{"compound": "tetragonal BaRh2GeAs", "space_group": "No. 107", "method": "DFT (r2SCAN)", "K_0 [GPa]": 78}
{"compound": "NaEu(C2O4)(SO3)·3H2O", "space_group": "P-1", "method": "r²SCAN+rVV10", "K_0 [GPa]": 37}